Computed values

formula  space group  method  remark  spin polarisation of the current along its most favourable direction [%]  maximum altermagnetic splitting ΔE_max [eV]  mean altermagnetic spin-splitting energy ⟨ΔE⟩ [eV]
NiVO3  Cc, no. 9  r2SCAN+U  not an altermagnet  0.00  0.00  0.000